Calculated properties

## amorphous Co75B15Fe10
DFT-r2SCAN results
remark: a learned potential made the glass
material density: 8.36 g/cm3

## HfPt4Zn3 (Pmma, #51)
DFT-r2SCAN results
D_calc: 15.80 g/cm3
decomposition energy (negative if stable): 13 meV atom⁻¹
E_coh: 4.98 eV/atom
DOS at the Fermi level: 0.22 per eV per atom

## non-crystalline Al18Fe73Ta9
DFT-r2SCAN results
remark: a learned potential made the glass; some cells are partly ordered
material density: 7.95 g/cm3

## Cu7Se4 (P-43m, #215)
DFT-r2SCAN results
D_calc: 6.81 g/cm3
decomposition energy (negative if stable): 69 meV atom⁻¹
E_coh: 3.50 eV/atom
DOS at the Fermi level: 0.34 per eV per atom

## Hf0.58Si0.34Ta0.08O2.04 glass
r²SCAN+rVV10 results
remark: a learned potential made the glass
material density: 6.612 g/cm3
modulus of elasticity: 105.088 GPa
mean cationic coordination number ⟨CN⟩: 5.390
average distance between bonded atoms: 1.971 Å
ΔE_f: -3.368 eV/atom

## Cu3GaLu2 (Cm, #8), no spin
DFT-r2SCAN results
D_calc: 9.85 g/cm3
E_coh: 4.26 eV/atom
DOS at the Fermi level: 0.506 per eV per atom

## Al0.53Ba0.22Hf0.13Sr0.12O1.395 glass
r²SCAN+rVV10 results
remark: a learned potential made the glass
material density: 4.740 g/cm3
modulus of elasticity: 73.509 GPa
mean cationic coordination number ⟨CN⟩: 5.418
average distance between bonded atoms: 2.256 Å
ΔE_f: -3.308 eV/atom

## Ba2OTe (P4/nmm, #129)
DFT-r2SCAN results
D_calc: 5.37 g/cm3
decomposition energy (negative if stable): -46 meV atom⁻¹
E_coh: 4.78 eV/atom

## Bi2GaHf4N2 (P6_3/mmc, #194)
DFT-r2SCAN results
D_calc: 12.07 g/cm3
decomposition energy (negative if stable): 73 meV atom⁻¹
E_coh: 5.70 eV/atom
DOS at the Fermi level: 0.30 per eV per atom

## Si0.6Ca0.4OxNy glass (N/(N+O) = 0.19)
r²SCAN+rVV10 results
remark: a learned potential made the glass
material density: 2.809 g/cm3
modulus of elasticity: 84.725 GPa
mean cationic coordination number ⟨CN⟩: 4.873
average distance between bonded atoms: 2.044 Å
ΔE_f: -2.778 eV/atom

## Al6Ge5 (R-3c, #167)
DFT-r2SCAN results
D_calc: 3.95 g/cm3
E_coh: 3.68 eV/atom

## LaNb3Ga2B4 (Pmmm)
DFT-r2SCAN results
D_calc: 7.36 g/cm3
decomposition energy (negative if stable): 186 meV atom⁻¹
E_coh: 6.01 eV/atom
DOS at the Fermi level: 0.34 per eV per atom

## AgBa4Mg (P4/mmm, #123)
DFT-r2SCAN results
D_calc: 3.98 g/cm3

## Ca5O7Y2 (I4/mmm, #139)
DFT-HSE06 results
D_calc: 4.24 g/cm3
decomposition energy (negative if stable): 96 meV atom⁻¹

## amorphous Si77Mg13Al10 oxide
a learned potential results
mass density ρ_m: 2.290 g/cm3
atom density: 68.719 atoms/nm³
mean cationic coordination number: 4.078

## Ag4CuF5 (I4/m, #87)
DFT-r2SCAN results
D_calc: 6.97 g/cm3